* Bi₃Ca₈Sb₃ in C2: r2SCAN+rVV10 bulk modulus B 41 GPa
* Ga₄Cu₂YCa in Amm2: SevenNet-0 (machine-learned potential) bulk modulus B 74 GPa
* Mn₃ZnCaSi₅O₁₅ in P-1: r2SCAN+U bulk modulus B 110 GPa
* Pb₄Fe₃ScO₁₆B₄ in P2₁/c: r2SCAN+U+rVV10 bulk modulus B 78 GPa
* BaMn2P2 in I4/mmm: LAK bulk modulus B 53 GPa
* AgH₃C₅O₃S in P-1: DFT-r2SCAN bulk modulus B 20 GPa
* ordered Hf₁.₅Zr₀.₅N in C2/m: DFT-r2SCAN bulk modulus B 179 GPa
* ZnBiSrBaO₆ in F-43m: DFT-r2SCAN bulk modulus B 105 GPa
* NiSc₂GeSi in C2/m: DFT-r2SCAN bulk modulus B 120 GPa
* AlInCu₂Se₂S₂ in P1: DFT-r2SCAN bulk modulus B 73 GPa
* Zn7Ni in Fm-3m: DFT-PBEsol bulk modulus B 115 GPa
* Au₃Ag₅S₄ in P1: DFT-r2SCAN bulk modulus B 50 GPa
* Hf2Ti3VIn2C2 in Fmmm: DFT-PBEsol bulk modulus B 162 GPa
* strontium hexafluorotitanate (SrTiF₆) in Fm-3m: PET-OMat-S (machine-learned potential) bulk modulus B 50 GPa
* Ti₂LaKO₆ in C2/m: MACE-MPA-0 (machine-learned potential) bulk modulus B 91 GPa
* Cu5O2(AsO4)2 in P-1: r2SCAN+U+rVV10 bulk modulus B 99 GPa